DFT results

CuNi (Pmmn) was studied in r²SCAN, where its volume of the conventional unit cell equals 43.72 Å³ and its number of formula units Z equals 2. Within MACE-MPA-0+D3(BJ) (machine-learned potential), ordered Ba₀.₅Sr₀.₅SbO₂Cl (Amm2) is found to have a volume of the conventional unit cell (20 atoms) of 398.4 Å³. SnHf₂S₄Se₂ (Cm) was studied in rev-vdW-DF2, where its volume of the conventional unit cell equals 426.8 Å³ and its number of atoms in the cell equals 18. Within r2SCAN+U, SrUVO6 (P312) is found to have a volume of the conventional unit cell of 132.5 Å³, a number of formula units Z of 1 and a volume per atom of 14.72 Å³.